Simulation summary

| formula | space group | theory | remark | r2SCAN activation energy for dissociation of adsorbed CO2 [eV] | DFT-r2SCAN energy of side-by-side CO2 dissociation products [eV] | r2SCAN transition-state energy for CO2 dissociation [eV] |
|---|---|---|---|---|---|---|
| monoclinic PrZnAl (001) surface | C2/m, No. 12 | r²SCAN | on (001), C next to Pr and Zn, O to Al and Pr | 0.84 | -1.47 | -1.04 |